{"formula": "VCrSe4", "sg": "No. 10", "xc": "r2SCAN", "remark": "other calculations of this phase find no net moment", "net magnetic moment [μB per formula unit]": 3.29}
{"formula": "Ca2MgTeSe2", "sg": "Immm", "xc": "r2SCAN", "net magnetic moment [μB per formula unit]": 0.00}
{"formula": "MgZn2As2", "sg": "No. 164", "xc": "r2SCAN+rVV10", "net magnetic moment [μB per formula unit]": 0.00}
{"formula": "ZrO(NO3)2", "sg": "Pna21", "xc": "r2SCAN+rVV10", "net magnetic moment [μB per formula unit]": 0.00}
{"formula": "MgNiSnO4", "sg": "No. 74", "xc": "r2SCAN+U", "net magnetic moment [μB per formula unit]": 0.00}
{"formula": "WIr2Co", "sg": "Amm2", "xc": "rVV10+SOC", "remark": "other calculations of this phase find no net moment", "net magnetic moment [μB per formula unit]": 0.61}
{"formula": "CdInPS", "sg": "No. 160", "xc": "HSE06", "net magnetic moment [μB per formula unit]": 0.00}
{"formula": "CaGa2Te4", "sg": "No. 166", "xc": "HSE06+D3", "net magnetic moment [μB per formula unit]": 0.00}
{"formula": "Cr3O5", "sg": "C2/c", "xc": "r2SCAN", "net magnetic moment [μB per formula unit]": 8.0}
{"formula": "Ba3Sn2Te2", "sg": "R-3m", "xc": "vdW-DF3-opt2", "net magnetic moment [μB per formula unit]": 0.00}
{"formula": "Rb7NaBaCu", "sg": "P-3m1", "xc": "r2SCAN", "net magnetic moment [μB per formula unit]": 0.00}
{"formula": "InCrF6", "sg": "R-3", "xc": "HSE06", "remark": "the magnetic order is undecided", "net magnetic moment [μB per formula unit]": 3.00}